Simulation summary

- tetragonal Fe2PtNi9 [P4/mmm]: EAM (force field) conventional cell volume 133.9 Å³, number of formula units Z 1, volume per atom 11.16 Å³